Calculated properties

formula, space group, case, functional, remark, result
tetragonal lanthanum tin telluride La8Sn5Te, "I-4, no. 82", "neutral Sn on the La site (site 1 of 2), supercell size: 28 atoms, reference: pure elements", r2SCAN, -, formation energy 1.32 eV
amorphous tantalum barium zirconium germanium oxide (Ta0.62Ba0.15Zr0.13Ge0.1O2.16), -, -, r2SCAN+rVV10, a learned potential made the glass, Cahill-Pohl minimum thermal conductivity at 300 K 0.75 W/(m K); Cahill-Pohl minimum thermal conductivity at high temperature 0.80 W/(m K); longitudinal speed of sound 4.06 km/s; transverse speed of sound 2.19 km/s